| Compound | Space group | Method | Absolute difference between majority- and minority-spin VBM energies [eV] | Energy of the other spin channel's band edge above the conduction band minimum [eV] |
|---|---|---|---|---|
| O3-type NaCrS2 | R-3m | r²SCAN | 0.10 | 0.29 |
| K4PaO5 | P-1, triclinic | r²SCAN | 0.16 | 3.63 |
| Pa2ICl8 | C2/m | r²SCAN+rVV10 | 2.09 | 0.42 |
| CrSn2F11 | Iba2, orthorhombic | r²SCAN+U | 1.21 | 0.96 |
| C11H12CuMoN2O9P2 | P-1, triclinic | r²SCAN+rVV10 | 0.31 | 0.42 |
| CeP7 | P21/c, monoclinic | r²SCAN | 0.02 | 0.03 |
| C10H8Br2Cl2CuN2 | P21/c | r²SCAN+rVV10 | 0.71 | 1.38 |
| Rb2KMnCl6 | P21/c, monoclinic | r²SCAN+U+rVV10 | 0.64 | 2.75 |